SevenNet-0 (machine-learned potential) predicts that V5Pt in Cmmm has a unit cell volume of 165.9 Å³, a number of atoms in the cell of 12 and a volume per atom of 13.82 Å³.

DFT (r2SCAN) gives ordered Mg0.5Hg0.5Te in Cm a cell volume V (16 atoms) of 553.8 Å³.

DFT (r2SCAN) gives Au3In in I4/mmm a unit cell volume (16 atoms) of 294.0 Å³ and a volume per atom of 18.38 Å³.

rev-vdW-DF2 gives ZrNiBi in Pmma a cell volume V of 132.7 Å³, a number of formula units Z of 2 and a volume per atom of 22.12 Å³.

r²SCAN+rVV10 gives LiMgBi in F-43m a unit cell volume (Z = 4) of 272.0 Å³.

MACE-MPA-0 (machine-learned potential) predicts that MgAl2O4 (magnesium aluminate) in Cmce has a unit cell volume of 298.3 Å³, a number of atoms in the cell of 28 and a volume per atom of 10.65 Å³.

DFT-PBE predicts that Sc5Co3Pt6Al7 in P-6 has a unit-cell volume (21 atoms) of 345.2 Å³.

DFT (r2SCAN) predicts that Lu in P63/mmc has a volume of the conventional unit cell (2 atoms) of 57.96 Å³.

DFT-PBEsol predicts that SrZn2In in F-43m has a volume of the unit cell (Z = 4) of 355.2 Å³.

HSEsol predicts that K2Na7Sb3 in I4/mmm has a cell volume V of 654.5 Å³ and a number of formula units Z of 2.

DFT (r2SCAN) predicts that ordered In0.25Ga0.25Al0.5P0.5Sb0.5 in P2 has a unit cell volume of 206.9 Å³ and a number of atoms in the cell of 8.

r²SCAN+rVV10 gives CaGd2Te4 in P2/m a unit cell volume of 243.1 Å³ and a number of formula units Z of 1.

DFT (LDA) predicts that Cr2GaGeC in P-6m2 has a unit cell volume of 118.9 Å³ and a number of atoms in the cell of 10.

DFT (r2SCAN) gives breyite (calcium metasilicate) a conventional cell volume (Z = 6) of 375.9 Å³.

optB88-vdW gives Ba2CuAu in P6_3/mmc a conventional cell volume (8 atoms) of 294.4 Å³.

SevenNet-0 (machine-learned potential) predicts that AlB2-type CaSi2 in P6/mmm has a cell volume V (Z = 1) of 61.37 Å³.

PET-OMAD-S (machine-learned potential) predicts that TiN (titanium nitride) in P6_3/mmc has a cell volume V (4 atoms) of 38.26 Å³.

DFT-PBE predicts that BaNiPbSn3 in Cmcm has a unit cell volume of 642.2 Å³ and a number of atoms in the cell of 24.

DFT (r2SCAN) predicts that ordered Rb0.5Cs0.5Au2P in I-4m2 has a volume of the unit cell of 527.0 Å³ and a number of atoms in the cell of 16.

DFT (r2SCAN) predicts that LaPdSi in I4_1md has a unit-cell volume (Z = 4) of 268.9 Å³.

DFT-PBE predicts that ordered ZrCoP0.5Sb0.5 in R3m has a cell volume (hexagonal axes, 18 atoms) of 309.6 Å³.

DFT (r2SCAN) predicts that Mo3Al in Immm has a unit cell volume of 122.9 Å³ and a number of atoms in the cell of 8.

MS0 predicts that SrCu2GeS4 in P3221 has a volume of the conventional unit cell of 497.7 Å³, a number of formula units Z of 3 and a volume per atom of 20.74 Å³.

DFT (r2SCAN) gives Zr5CuSn3 in P6_3/mcm a unit cell volume (18 atoms) of 380.3 Å³.